First-principles data

According to LDA, tetragonal PbSe (I4/mmm, tetragonal) has a unit cell volume (Z = 2) of 109.6 Å³ and a volume per atom of 27.40 Å³.
According to PET-MAD-S 1.6 (machine-learned potential), rhombohedral CaSiF₆ (R3̄, rhombohedral) has a unit-cell volume (hexagonal axes) of 320.5 Å³ and a number of atoms in the cell of 24.
At the GGA-PBEsol level, tetragonal TiNiCu₂Al₈ (P422, tetragonal) shows a unit-cell volume of 181.2 Å³ and a number of atoms in the cell of 12.
At the r2SCAN+D3(BJ) level, hexagonal GaBN₂ (P6̄m2, hexagonal) shows a cell volume V (4 atoms) of 50.43 Å³ and a volume per atom of 12.61 Å³.